Computed values

We ran r2SCAN on orthorhombic BaIn₂O₄ (Pnma) and found that its shear modulus is 63.3 GPa, its Young's modulus is 165 GPa, its negative ratio of transverse to axial strain is 0.30, its crystal density is 7.20 g/cm3, its bulk modulus is 139 GPa and its AU is 0.12. When tetragonal KIr₄Al₃As (P4/nmm) is calculated with r2SCAN+rVV10, the shear modulus is 52 GPa and the Young's modulus is 128 GPa. We ran r2SCAN on Gd2Fe17C3 (R-3m) and found that its shear modulus is 82 GPa and its Young's modulus is 208 GPa. We ran r2SCAN on orthorhombic Ho₃Cu₄Si₄ (Immm) and found that its shear modulus is 85.6 GPa, its Young's modulus is 207 GPa, its negative ratio of transverse to axial strain is 0.21, its crystal density is 7.92 g/cm3, its bulk modulus is 118 GPa and its AU is 0.08.